First-principles data

trigonal MgZn7O8 (No. 156) was studied in r²SCAN, where its unit-cell volume (16 atoms) equals 188.9 Å³.
monoclinic LaRuIn (No. 12) was studied in r²SCAN, where its volume of the conventional unit cell equals 286.8 Å³, its number of formula units Z equals 4 and its volume per atom equals 23.90 Å³.
Within r²SCANh, orthorhombic bismuth sulfide is found to have a volume of the conventional unit cell of 518.8 Å³, a number of formula units Z of 4 and a volume per atom of 25.94 Å³.
Within r²SCAN, UBC (P212121) is found to have a unit-cell volume (60 atoms) of 768.0 Å³.
rhombohedral titanium nitride bromide (No. 166) was studied in rev-vdW-DF2, where its cell volume (hexagonal axes) equals 291.5 Å³ and its number of atoms in the cell equals 18.
Within LDA, CaLi (Pm-3m) is found to have a unit cell volume of 57.50 Å³ and a number of atoms in the cell of 2.
covellite copper(II) sulfide (No. 194) was studied in r²SCAN, where its unit-cell volume (Z = 6) equals 201.0 Å³.
alpha-bismuth triborate (No. 5) was studied in MACE-MPA-0 (machine-learned potential), where its volume of the unit cell equals 245.8 Å³ and its number of atoms in the cell equals 20.
Rb2TiBr6 (Fm-3m) was studied in r²SCAN, where its unit cell volume (Z = 4) equals 1179 Å³.
Within GGA-PBEsol, monoclinic GaY2ScN4 (No. 8) is found to have a unit cell volume of 201.1 Å³ and a number of formula units Z of 2.
Within PET-MAD-S 1.6 (machine-learned potential), Cu4Al3 (C2/m) (remark: doubtful: it relaxed to a cell whose proportions differ from the given one's by over 8%) is found to have a volume of the unit cell of 179.9 Å³ and a number of formula units Z of 2.
cubic V4CoRu3 (No. 229) was studied in HSEsol, where its cell volume (Z = 2) equals 204.1 Å³.